crystal & space group & case & method & remark & result \\
\hline
Rh$_{4}$IrIn$_{5}$ intermetallic & P4/mmm, #123 & - & r²SCAN & - & bulk modulus 177 GPa \\
Zn$_{5}$Se$_{4}$Te & P3m1, #156 & - & SevenNet-l3i5 (machine-learned potential) & - & lowest optical phonon at the zone centre (negative if imaginary) 16.50 cm⁻¹ \\
Hf$_{3}$NbGa$_{2}$ intermetallic & Cmmm, #65 & - & r²SCAN & - & interband ε2 (0.5 eV) 37; interband ε2 (0.75 eV) 34; interband ε2 (1 eV) 45; interband ε2 (1.25 eV) 34; interband ε2 (1.5 eV) 25; interband ε2 (2 eV) 22 \\
Ca2(C2O4)Cl2·2H2O & C2/m & - & r²SCAN & - & shear modulus 27.1 GPa; Young's modulus 68.5 GPa; Poisson ratio 0.26; density 2.43 g/cm³; hydrostatic bulk modulus 43.7 GPa; universal anisotropy index 1.2 \\
SrNi$_{2}$ intermetallic & C2/m, #12 & - & r²SCAN & - & mean Bader basin volume (Sr) 19.3 Å³; mean Bader basin volume (Ni) 19.3 Å³ \\
Na2Ag2Br3I & P4/mmm & - & HSE06 & - & volume 27.2 Å³ per atom \\
PrEr$_{3}$S$_{6}$ (praseodymium erbium sulfide) & P2$_{1}$/m, #11 & - & r²SCAN & - & bulk modulus 80 GPa \\
Rb4CaU3O12 & Im-3m & - & HSE06 & - & calculated band gap with spin-orbit coupling 3.17 eV \\
Sr$_{3}$(BO$_{3}$)P & P6$_{3}$/mmc, #194 & N$_\text{O}$ & r2SCAN with HSE06 band edges & further charges may be stable & emission width at 300 K (electron capture at charge 0) 0.58 eV \\
AgInSnTe4 & I-4 & - & HSE06 & - & calculated band gap 1.31 eV \\
Ru2Zn3Sn2 & Pnma & Ru 3d core level, reference: ruthenium, in space group 194 & r²SCAN & - & binding energy from the Fermi level 279.01 eV; binding energy shift -0.99 eV; initial state part of the shift -1.12 eV; screening part of the shift 0.13 eV \\
SrH$_{2}$S$_{2}$ & - & two-dimensional crystal, bilayer, 180° twist, H on top of H & r2SCAN+D3(BJ) & - & ionization potential 5.52 eV \\